Computed values

compound, symmetry, theory, C44 [GPa], isotropic Poisson ratio (VRH), isotropic aggregate VP [km s⁻¹], polycrystalline transverse sound velocity [km s⁻¹], Debye temperature (elastic) [K]
Y₂AuZn intermetallic, Fm-3m, PBEsol, 41.42, 0.318, 3.930, 2.030, 240.9
Cd₅Zn₂Te₇ (cadmium zinc telluride), R3m, Stillinger-Weber (force field), 16.94, 0.310, 3.533, 1.853, 193.9